tetragonal Hf₂TiRu in P4/mmm by r2SCAN meta-GGA => nearest-neighbour Hf–Ru distance 2.81 Å, nearest-neighbour Hf–Ti distance 2.97 Å
monoclinic CeErS₃ (001) surface in P2₁/m, top layer S, then Ce by r2SCAN meta-GGA => work function 3.0 eV
C14H15Cl2N3Zn in P-1 by HSE06 hybrid DFT => calculated minimum direct energy gap 1.97 eV, calculated E_g^SOC 1.97 eV
cubic Fe₃In in Pm3̄n by r²SCAN+rVV10 => N(E) within ~0.2 eV of E_F 0.623 states/eV per atom, spin polarization near the Fermi level -34.97 %, largest on-site spin moment 2.806 μB
SrPd6Si6 in Ibam by r2SCAN meta-GGA => electronic DOS at the Fermi energy 0.27 per eV per atom
hexagonal CaZnSi in P6₃/mmc by r2SCAN meta-GGA => average Bader volume of Ca 14.2 Å3, average Bader volume of Zn 19.7 Å3, average Bader volume of Si 29.2 Å3
GaS in P63/mmc by r²SCAN+rVV10 => monolayer electron affinity 3.70 eV, single-layer thickness (outermost atoms, center to center) 4.58 Å, single-layer strain on separation from the parent crystal 0.0 %, interlayer d-spacing of the bulk 7.75 Å, shortest interlayer contact 3.79 Å
orthorhombic Mo₂Ag₃Co₃ in Amm2, uniaxial ε_[010] = +3%, ε_⊥ = 0 by EAM (force field) => strain energy per atom 7.850 meV atom⁻¹, σ_uniaxial (tensile > 0) 5.363 GPa
orthorhombic ScTi₂N₃ in Immm by r2SCAN meta-GGA => phonon cut-off frequency ν_max 654 cm-1, DOS-weighted average phonon frequency ω_av 394 cm-1, Debye temperature from the first moment of the phonon density of states 757 K, largest gap in the vibrational density of states (VDOS) 28 cm-1, zero-point vibrational energy 73.3 meV atom⁻¹, constant-volume specific heat (Cv, 298 K) 0.602 J g⁻¹ K⁻¹
Ba2BiSbO6 in C2/m, +2% uniaxial strain along [100] by r2SCAN meta-GGA => wavenumber of the lowest-lying optical phonon at the Brillouin zone centre (negative if imaginary) -39.66 cm-1, ε_∞ (isotropic average) 4.916, mean long-wavelength refractive index 2.217
orthorhombic SrCoSn₂ in Cmcm, 119Sn Mössbauer spectroscopy by r2SCAN meta-GGA => ⟨δ⟩ relative to CaSnO₃ or SnO₂ 1.93 mm/s
keutschite (AgCu₂AsS₄) by r2SCAN meta-GGA => Frohlich constant for electrons 0.089, e⁻ polaron binding energy 2.7 meV, polaron mass for electrons 0.12 mₑ, hole–LO-phonon Fröhlich coupling α_h 0.164, binding energy E_pol of a hole polaron 5.0 meV, average LO phonon energy 31 meV
Pd2AgBi in P4/mmm by r2SCAN meta-GGA => mean imaginary dielectric constant ε₂ due to interband transitions at wavelengths of 800 to 2500 nm 38
BaTi2O5 in Pnma, holes by r²SCAN+SOC (remark: The holes are so heavy that they may hop rather than move in bands, which the calculation assumes) => (PF/τ)_max (300 K) 15 ×10¹⁰ W/(m K² s), (PF/τ)_max (600 K) 20 ×10¹⁰ W/(m K² s), (PF/τ)_max (900 K) 22 ×10¹⁰ W/(m K² s)
Im-3m Cs(110) on Immm Nb3B4(001) by r²SCAN+rVV10 => interface separation energy 0.699 J m-2, minimum distance across the interface d_min 3.56 Å, junction contact potential -1.91 eV
tetragonal Pd₇ZnSb₂Te₂ in I4/mmm by r2SCAN meta-GGA => enthalpy of formation -0.4 eV atom⁻¹